Computed values

crystal & symmetry & system & method & remark & result \\
\hline
zinc blende aluminum arsenide & - & aluminum-site beryllium paired with a vacancy on the aluminum sublattice & r2SCAN & the host may rearrange around Be_Al–v_Al(0); Be_Al–v_Al can rearrange into a lower defect & (0/−2) charge transition level above the VBM 0.72 eV \\
Sr2CuZn2P3 & P63/mmc & - & HSE06 with spin–orbit coupling & - & ratio of electrical conductivity to relaxation time at 600 K without doping 0.0033 ×10¹⁸ per Ω m s; ratio of electrical conductivity to relaxation time at 900 K without doping 0.087 ×10¹⁸ per Ω m s \\
Fe$_{5}$Co & P$\bar{3}$m1 & - & r2SCAN with spin–orbit coupling & - & magnetic polarization J (spin only) 2.51 T \\
bismuth selenide (Bi$_{2}$Se$_{3}$) & C2/m & bismuth-site zirconium, site 4i at 0.23 0 0.7 & HSE06 & - & (+1/0) charge transition level above the VBM 0.84 eV; donor ionization energy (+1/0) 0.00 eV \\
Ti$_{3}$Ge(100) surface & I$\bar{4}$ & top layer Ti, then Ge and Ti & r2SCAN & - & WF 3.80 eV \\
V$_{2}$PtSi$_{2}$ & P4/mbm & vanadium-site chromium, 1 in 12 & rMS-RPBEl & doubtful: it includes the strain energy of another functional's geometry & substitution energy E$_{sub}$ 0.54 eV \\
Tl2TiI2Cl4 & I4/mmm & - & r2SCAN+rVV10 shifted to the HSE06 gap & - & theoretical absorption onset energy minus bandgap 0.40 eV; threshold energy for direct absorption of 10 per micrometer 2.54 eV; optical absorption coefficient for vertical transitions at a wavelength of 589 nm 0.062 per μm; theoretical maximum power conversion efficiency of a 0.5 μm thick solar cell from direct absorption 14.2 % \\
tongbaite (chrome carbide) & - & - & OFR2 & - & magnetization M 0.00 μ_B/atom \\
Zr2Cu7 & C2/m & - & r2SCAN & - & magnetization M 0.00 μ_B/atom \\
MgTe0.111Se0.889 & F-43m & random alloy & r2SCAN+rVV10 & - & energy of mixing 6.4 meV per atom; alloy interaction parameter 0.131 eV per shared site; theoretical density 3.37 g cm⁻³; volume in excess of the Vegard's law prediction -0.1 % \\
BaSr$_{4}$H$_{10}$ & R$\bar{3}$m & - & r2SCAN shifted to the HSE06 gap & - & theoretical absorption onset energy minus bandgap 1.60 eV; threshold energy for direct absorption of 10 per micrometer 4.40 eV; optical absorption coefficient for vertical transitions at a wavelength of 589 nm 0.00 per μm; theoretical maximum power conversion efficiency of a 0.5 μm thick solar cell from direct absorption 0.7 % \\
YAl$_{2}$Ge$_{2}$(0001) surface & P$\bar{3}$m1 & top layer Al, then Ge & r2SCAN & - & WF 4.13 eV \\